## SrTeO₄ (#60), holes
HSE06 + SOC results
(PF/τ)_max (300 K): 17 ×10¹⁰ W/(m K² s)
(PF/τ)_max (600 K): 26 ×10¹⁰ W/(m K² s)
(PF/τ)_max (900 K): 26 ×10¹⁰ W/(m K² s)

## potassium manganese neptunium telluride KMnNpTe₃ (#11)
r2SCAN+rVV10 results
formation energy from the elements: -1.1 eV atom⁻¹